| Formula | Symmetry | Method | Result |
|---|---|---|---|
| Ag2BrClF | C2/m | r2SCAN+rVV10 | Ag 4d PDOS at E$_F$ (states/eV/Ag atom) 0.41; Br 4p PDOS at E$_F$ (states/eV/Br atom) 0.46; Cl 3p PDOS at E$_F$ (states/eV/Cl atom) 0.36; F 2p PDOS at E$_F$ (states/eV/F atom) 0.16 |
| Sr2Ca | I4/mmm | r2SCAN meta-GGA | electronic DOS at the Fermi energy 0.83 per eV per atom |